First-principles data

Calculations on monoclinic Li2CdPuCl8 in No. 10 with r2SCAN+U yield an other spins edge below the valence band top of 0.12 eV and an other spins edge above the conduction band bottom of 1.06 eV.
Calculations on triclinic UCl3·7H2O in No. 2 with r2SCAN+rVV10 yield an other spins edge below the valence band top of 4.27 eV and an other spins edge above the conduction band bottom of 0.06 eV.